Computed values

Cd1 Cl6 Si1 (R-3, No. 148) by PET-MAD-S 1.6 (machine-learned potential) -> volume of the conventional unit cell (hexagonal axes) 530.9 Å³, number of atoms in the cell 24
Al4 Hf4 Ir4 Mn2 Ni1 Pt1 (I-42m, No. 121) by r²SCAN -> unit cell volume 480.3 Å³, number of atoms in the cell 32